Simulation summary

crystal	symmetry	method	result
intermetallic CrNiAl2	#123	r2SCAN	unit-cell volume (Z = 1) 52.80 Å³
magnesium potassium tin sulfide MgK2SnS4	#111	OFR2	unit-cell volume (8 atoms) 233.6 Å³
silver niobate (AgNbO3)	#227	r2SCAN+D3(BJ)	unit-cell volume 1119 Å³; number of atoms in the cell 80; volume per atom 13.99 Å³
Ag2PbBr4	C2/m	PBEsol	unit-cell volume (Z = 2) 423.1 Å³
cubic barium titanate	#221	PBEsol	unit-cell volume (Z = 1) 63.15 Å³
sodium niobium bismuth oxide Na2NbBiO6	#148	MACE-MPA-0 (machine-learned potential)	unit-cell volume (hexagonal axes) 392.8 Å³; number of atoms in the cell 30
vanadium molybdenum oxide V4Mo2O13	#1	r2SCAN+U	unit-cell volume (Z = 1) 235.6 Å³
Cs2PoBr6	#225	r2SCAN	unit-cell volume 1389 Å³; number of atoms in the cell 36; volume per atom 38.58 Å³
intermetallic Ni2Cu	#139	MACE-MPA-0 (machine-learned potential)	unit-cell volume (6 atoms) 67.68 Å³
samarium bismuth tungsten oxide SmBiW2O9	#62	HSE06	unit-cell volume (52 atoms) 738.4 Å³
intermetallic FePt2Ga	#139	r2SCAN	unit-cell volume (Z = 2) 114.0 Å³
Zr2PtSb4	Pm	r2SCAN+rVV10	unit-cell volume 635.3 Å³; number of formula units Z 4